Calculated properties

r2SCAN+U+rVV10 run on Cu3Mg(OH)6Cl2 (P-3m1) finished: interlayer sliding barrier = 32.97 meV/Å², barrier height for layer gliding (at the higher-barrier gap where there are two) = 32.97 meV/Å²
r2SCAN+rVV10 run on CHP (R3m) finished: interlayer sliding barrier = 1.54 meV/Å²
r2SCAN+U+rVV10 run on LiVF₆ (R3) finished: interlayer sliding barrier = 1.00 meV/Å²